First-principles data

| Compound | Symmetry | Case | Functional | Surface energy σ [J/m2] |
|---|---|---|---|---|
| Fe3Al2Ge | C2/m | (310) surface | r2SCAN+rVV10 | 1.5 |
| MgTm | Pm-3m | (110) surface, 5.4 Å film | r²SCAN | 0.6 |
| Ni8Si | I4/mmm | (411) surface | GGA-PBEsol | 2.5 |
| HoCuPb | P63mc | (10-10) surface, ending in CuPb over 2 Ho | r²SCAN | 1.4 |